First-principles data

Hf5Ru6Ga (space group Immm); r2SCAN meta-GGA; ρλ product along the least favorable axis 26.3 ×10⁻¹⁶ Ω m²
AgTa4Se6S2 (space group C2/m); r²SCAN+rVV10; ρλ product along the least favorable axis 411 ×10⁻¹⁶ Ω m²
Hf2ZrCoIr2Al3 (space group Amm2); r2SCAN meta-GGA; ρλ product along the least favorable axis 43.8 ×10⁻¹⁶ Ω m²; spin polarization of the current -2 %
Ba2MgAg2 (space group C2/m); r2SCAN meta-GGA; ρλ product along the least favorable axis 37.5 ×10⁻¹⁶ Ω m²
La2Rh2Cd (space group P4/mbm); r2SCAN meta-GGA; ρλ product along the least favorable axis 28.2 ×10⁻¹⁶ Ω m²
Rh4CuZn3 (space group I4/mmm); r2SCAN meta-GGA; ρλ product along the least favorable axis 10.5 ×10⁻¹⁶ Ω m²
VMn2Al3 (space group P4mm); r2SCAN meta-GGA; ρλ product along the least favorable axis 94.2 ×10⁻¹⁶ Ω m²; spin polarization of the current -18 %
La3MnPt8 (space group R3m); r2SCAN meta-GGA; ρλ product along the least favorable axis 25.4 ×10⁻¹⁶ Ω m²; spin polarization of the current 8 %
BaCaLa2In4 (space group R-3m); r2SCAN meta-GGA; ρλ product along the least favorable axis 24.1 ×10⁻¹⁶ Ω m²
GaCr2Ti2S8 (space group Imm2); r2SCAN meta-GGA; ρλ product along the least favorable axis 753 ×10⁻¹⁶ Ω m²; spin polarization of the current -76 %
YCu2 (space group Imma); r2SCAN meta-GGA; ρλ product along the least favorable axis 17.2 ×10⁻¹⁶ Ω m²
GdY3Au4 (space group Pm); r2SCAN meta-GGA; ρλ product along the least favorable axis 30.6 ×10⁻¹⁶ Ω m²
Na2I3Br6 (space group C2/c); r²SCAN+rVV10; ρλ product along the least favorable axis 670 ×10⁻¹⁶ Ω m²
Y2RuZn (space group P4/mmm); r2SCAN meta-GGA; ρλ product along the least favorable axis 11.8 ×10⁻¹⁶ Ω m²
LaRuPO (space group P4/nmm); r2SCAN meta-GGA; ρλ product along the least favorable axis 215 ×10⁻¹⁶ Ω m²
ZrV3S6 (space group P6322); r2SCAN meta-GGA; ρλ product along the least favorable axis 168 ×10⁻¹⁶ Ω m²; spin polarization of the current 100 %